crystal  method  remark  result
amorphous Si91Sr9 oxynitride with 60% N  r2SCAN with HSE06's shift  a learned potential made the glass  calculated Tauc optical gap 4.87 eV; n at 633 nm 1.806
non-crystalline Hf0.6Y0.4Ox  r2SCAN with HSE06's shift  a learned potential made the glass  calculated Tauc optical gap 5.497 eV; n at 633 nm 2.041
non-crystalline Bi0.44Ba0.4Pb0.16Ox  r2SCAN with HSE06's shift  a learned potential made the glass  calculated Tauc optical gap 3.021 eV; n at 633 nm 2.140
non-crystalline silicon yttrium aluminum oxynitride (Si0.82Y0.12Al0.06O0.657N0.836)  r2SCAN with HSE06's shift  a learned potential made the glass  calculated Tauc optical gap 4.638 eV; n at 633 nm 1.897
amorphous Hf62La38 oxynitride with 50% N  r2SCAN with HSE06's shift  a learned potential made the glass  calculated Tauc optical gap 3.30 eV; n at 633 nm 2.418
non-crystalline Si0.58B0.33Zn0.09Ox  r2SCAN with HSE06's shift  a learned potential made the glass  calculated Tauc optical gap 6.580 eV; n at 633 nm 1.487
amorphous Hf84La16 oxide  r2SCAN with HSE06's shift  a learned potential made the glass  calculated Tauc optical gap 5.474 eV; n at 633 nm 2.082
non-crystalline Te0.37As0.32Sb0.31  r2SCAN with HSE06's shift  a learned potential made the glass; this method failed a lab check: Tauc gap, between like materials  calculated Tauc optical gap 0.575 eV